First-principles data

Within PBEsol, dilute-limit Ca incorporation in Hf15CaSi16 (space group Cm) is found to have a heat of solution of the dopant of 0.08 eV, a heat of solution of the dopant at saturation of 1.07 eV, a change of volume by one atom of the dopant of 7.1 Å³ and a binding energy of the dopant with a vacancy of 0.11 eV.